{"compound": "NaBa3O", "space_group": "P63/mmc", "method": "r2SCAN", "formation enthalpy [eV/atom]": -1.05}
{"compound": "CuC4N10H10Cl2", "space_group": "P-1", "method": "r2SCAN+rVV10", "Cu atomic magnetic moment μ(Cu) [μ_B]": 0.62, "Cl atomic magnetic moment μ(Cl) [μ_B]": 0.10}